Simulation summary

crystal & space group & functional & result \\
\hline
C28H28P6 & P-1 & r2SCAN+rVV10 shifted to the HSE06 gap & threshold energy for direct absorption of 1 per micrometer 3.93 eV; calculated E$_{onset}$ − E$_{g}$ 0.06 eV; threshold energy for direct absorption of 10 per micrometer 4.16 eV; linear absorption coefficient (direct transitions, 589 nm) 0.00 per μm; ideal solar conversion efficiency of a 0.5 micron thick PV cell without phonon-assisted absorption 0.1 % \\
orthorhombic Si$_{2}$N$_{2}$O(110) covered by cubic BAs(110) & - & r2SCAN+rVV10 & work of separation W$_{sep}$ 1.79 J m⁻²; shortest film–substrate distance 1.51 Å; interface dipole (ID) 0.337 eV \\